{"compound": "trigonal NiAsO3", "space_group": "P-31m", "system": "temperature: 300", "method": "Boltzmann equation in r²SCAN+U", "mean phonon Γ/ω (r2SCAN+U, 300 K) [%]": 1.4, "proportion of κ_lat due to intermode phonon tunnelling at 300 K (Boltzmann transport, r²SCAN+U) [%]": 1.00}